Simulation summary

Crystal & Space group & Functional & Result \\
\hline
Sc-Ga-Bi compound Sc$_{10}$Ga$_3$Bi$_3$ & P-62m, hexagonal & r²SCAN & Bi 6s electron count per atom (filled states) 1.6; mean energy of the filled bismuth 6s states measured from the Fermi level -11.84 eV; Bi 6p electron count per atom (filled states) 3.9; mean energy of the filled bismuth 6p states measured from the Fermi level -3.38 eV \\
Nb-Mo-Pd compound Nb$_3$Mo$_2$Pd & P4/mmm, tetragonal & r²SCAN & Nb 4d electron count per atom (filled states) 4.1; mean energy of the filled niobium 4d states measured from the Fermi level -2.43 eV; Mo 4d electron count per atom (filled states) 5.3; mean energy of the filled molybdenum 4d states measured from the Fermi level -2.22 eV; Pd 4d electron count per atom (filled states) 9.1; mean energy of the filled palladium 4d states measured from the Fermi level -4.00 eV \\
Au-Zn-Al compound Au$_2$Zn$_2$Al & Cmc2$_1$, orthorhombic & r²SCAN & Au 5d electron count per atom (filled states) 9.7; mean energy of the filled gold 5d states measured from the Fermi level -5.46 eV; Zn 3d electron count per atom (filled states) 10; mean energy of the filled zinc 3d states measured from the Fermi level -7.83 eV; Al 3p electron count per atom (filled states) 2.9; mean energy of the filled aluminum 3p states measured from the Fermi level -4.11 eV \\
barium palladium antimonide (Ba$_3$Pd$_2$Sb$_3$) & Cmcm, orthorhombic & r2SCAN+rVV10 & Ba 5p electron count per atom (filled states) 6.0; mean energy of the filled barium 5p states measured from the Fermi level -13.48 eV; Pd 4d electron count per atom (filled states) 9.5; mean energy of the filled palladium 4d states measured from the Fermi level -2.52 eV; Sb 5s electron count per atom (filled states) 1.7; mean energy of the filled antimony 5s states measured from the Fermi level -8.94 eV \\
Mg-Zr-Au compound MgZrAu$_4$ & C2/m, monoclinic & r²SCAN & Zr 4d electron count per atom (filled states) 3.2; mean energy of the filled zirconium 4d states measured from the Fermi level -2.94 eV; Au 5d electron count per atom (filled states) 9.7; mean energy of the filled gold 5d states measured from the Fermi level -4.92 eV \\
cerium vanadium oxide (CeV$_2$O$_5$) & Cmcm, orthorhombic & r2SCAN+U & Ce 5d electron count per atom (filled states) 1.1; occupied Ce 5d band centre relative to the VBM -5.27 eV; Ce 4f electron count per atom (filled states) 1.2; occupied Ce 4f band centre relative to the VBM -0.46 eV; V 3d electron count per atom (filled states) 3.0; occupied V 3d band centre relative to the VBM -3.64 eV \\
Fe$_3$Pa(BO$_3$)$_4$ & P1, triclinic & r2SCAN+U & Fe 3d electron count per atom (filled states) 6.0; occupied Fe 3d band centre relative to the VBM -4.61 eV; Pa 6d electron count per atom (filled states) 1.5; occupied Pa 6d band centre relative to the VBM -6.05 eV; Pa 5f electron count per atom (filled states) 1.4; occupied Pa 5f band centre relative to the VBM -4.22 eV \\
yttrium rhodium iridium germanide (Y$_2$RhIr$_4$Ge$_3$) & P-4m2, tetragonal & r²SCAN & Ge 4s electron count per atom (filled states) 1.4; mean energy of the filled germanium 4s states measured from the Fermi level -9.81 eV; Ge 4p electron count per atom (filled states) 2.9; mean energy of the filled germanium 4p states measured from the Fermi level -4.35 eV \\
NiPd5Cu4 & P4/mmm & r²SCAN & Ni 3d electron count per atom (filled states) 8.7; mean energy of the filled nickel 3d states measured from the Fermi level -2.06 eV; Pd 4d electron count per atom (filled states) 9.5; mean energy of the filled palladium 4d states measured from the Fermi level -2.64 eV; Cu 3d electron count per atom (filled states) 9.8; mean energy of the filled copper 3d states measured from the Fermi level -2.03 eV \\
Ta-Cr-Al compound Ta$_2$Cr$_3$Al & R-3m, rhombohedral & r²SCAN & Ta 5d electron count per atom (filled states) 4.0; mean energy of the filled tantalum 5d states measured from the Fermi level -2.03 eV; Cr 3d electron count per atom (filled states) 5.2; mean energy of the filled chromium 3d states measured from the Fermi level -1.82 eV; Al 3p electron count per atom (filled states) 2.3; mean energy of the filled aluminum 3p states measured from the Fermi level -3.25 eV \\
KSeCN & P2$_1$/c, monoclinic & r2SCAN+rVV10 & K 3p electron count per atom (filled states) 6.0; occupied K 3p band centre relative to the VBM -12.47 eV; C 2p electron count per atom (filled states) 2.2; occupied C 2p band centre relative to the VBM -3.91 eV; N 2p electron count per atom (filled states) 3.7; occupied N 2p band centre relative to the VBM -3.43 eV \\
Ca3Mg7In4 & C2/m & r²SCAN & In 5s electron count per atom (filled states) 1.6; mean energy of the filled indium 5s states measured from the Fermi level -5.61 eV; In 5p electron count per atom (filled states) 3.7; mean energy of the filled indium 5p states measured from the Fermi level -1.76 eV \\
Y2CoPt4Ga3 & P-4m2 & r²SCAN & Ga 4s electron count per atom (filled states) 1.2; mean energy of the filled gallium 4s states measured from the Fermi level -7.26 eV; Ga 4p electron count per atom (filled states) 2.4; mean energy of the filled gallium 4p states measured from the Fermi level -3.64 eV \\
La8AuGa2 & C2/m & r²SCAN & Ga 4s electron count per atom (filled states) 1.2; mean energy of the filled gallium 4s states measured from the Fermi level -5.89 eV; Ga 4p electron count per atom (filled states) 2.1; mean energy of the filled gallium 4p states measured from the Fermi level -1.43 eV \\
Rh-Ag-Zn compound RhAg$_2$Zn$_3$ & Cmmm, orthorhombic & r²SCAN & Rh 4d electron count per atom (filled states) 8.8; mean energy of the filled rhodium 4d states measured from the Fermi level -2.39 eV; Ag 4d electron count per atom (filled states) 9.9; mean energy of the filled silver 4d states measured from the Fermi level -5.51 eV; Zn 3d electron count per atom (filled states) 10; mean energy of the filled zinc 3d states measured from the Fermi level -7.66 eV \\
KLi4AlO4 & P21/c & r²SCAN & K 3p electron count per atom (filled states) 6.0; occupied K 3p band centre relative to the VBM -12.33 eV; Al 3p electron count per atom (filled states) 0.8; occupied Al 3p band centre relative to the VBM -2.44 eV; O 2p electron count per atom (filled states) 5.4; occupied O 2p band centre relative to the VBM -1.43 eV \\